At the r²SCAN level, tetragonal Mn1 Rh4 Ru1 (space group No. 123) shows a quadrupole coupling size (Ru) of 13.4 MHz and a highest NQR line (Ru) of 4.03 MHz. At the r2SCAN+U level, rhombohedral Cl6 Cu2 Mn1 Pb1 (space group No. 148) shows a sizes of spin moments (with spin-orbit coupling, Mn) of 4.49 μB. According to r2SCAN with HSE06 band edges, C on P's site in Sr3Ga2P4 (space group C2/c) (site 8f at 0.16 0.08 0.58, in the growth that favours it most) has a formation energy with Fermi level at valence band top (charge +3) of 2.95 eV, a formation energy with Fermi level at valence band top (charge +2) of 2.61 eV, a formation energy with Fermi level at valence band top (charge 0) of 2.81 eV and a formation energy with Fermi level at valence band top (charge -1) of 3.10 eV. According to HSE, a vacant fluorine site (Va_F) in triclinic Br1 F3 Rb1 Sb1 (space group No. 2) (atomic position 2i: 0.22, 0.26, 0.7) has a transition level above valence band (+1/0) of 2.68 eV, a transition level below conduction band (+1/0) of 2.10 eV, a transition level above valence band (0/-1) of 3.01 eV and a transition level below conduction band (0/-1) of 1.76 eV. According to r2SCAN with HSE06 band edges, Cu on Ge's site in Cu2GeS3 (space group Imm2) has a unpaired electrons (charge 0) of 3. According to r2SCAN+SOC, monoclinic Ag4 Ca3 Mg7 (space group No. 12) has a density of states within about 0.4 eV of the Fermi level of 0.500 states/eV per atom. According to r²SCAN, orthorhombic Cr1 Fe14 Mn1 (space group No. 65) has an electrons per atom (filled shells, Cr 3d) of 5.0, a band centre from the Fermi level (filled shells, Cr 3d) of -3.21 eV, an electrons per atom (filled shells, Mn 3d) of 5.8, a band centre from the Fermi level (filled shells, Mn 3d) of -1.99 eV, an electrons per atom (filled shells, Fe 3d) of 6.8 and a band centre from the Fermi level (filled shells, Fe 3d) of -2.41 eV. According to r²SCAN, orthorhombic Cu1 La1 Si3 Sr1 (space group No. 69) has a bulk modulus of 79 GPa.